{"formula": "Ag1 In1 Sc1 Sn1 (010) surface", "sg": "Pmmm", "case": "outermost layer AgSn, subsurface ScIn and, on the other side, outermost layer ScIn, subsurface AgSn", "xc": "r²SCAN", "avg. surface energy γs [J/m2]": 0.97, "average tensile surface stress (τ11 + τ22)/2 [N/m]": 1.7}
{"formula": "Ba4 Mn3 O12 Sc1 (01-12) surface", "sg": "R-3m", "case": "outermost layer Ba, subsurface 2 O and, on the other side, outermost layer BaO, subsurface BaO", "xc": "r²SCAN", "avg. surface energy γs [J/m2]": 0.96, "average tensile surface stress (τ11 + τ22)/2 [N/m]": 1.0}
{"formula": "Mg4 Pd1 Sr1 (100) surface", "sg": "Pmma", "case": "outermost layer Mg, subsurface Mg and SrMgPd and, on the other side, outermost layer Mg, subsurface SrMgPd", "xc": "r²SCAN", "avg. surface energy γs [J/m2]": 0.81, "average tensile surface stress (τ11 + τ22)/2 [N/m]": 0.3}
{"formula": "Mg2 O8 V3 (31-1) surface", "sg": "C2/m", "case": "outermost layer O, subsurface O and VO", "xc": "r2SCAN+U", "avg. surface energy γs [J/m2]": 0.85, "occupied surface-state energy relative to the VBM [eV]": 0.35, "average tensile surface stress (τ11 + τ22)/2 [N/m]": 1.4}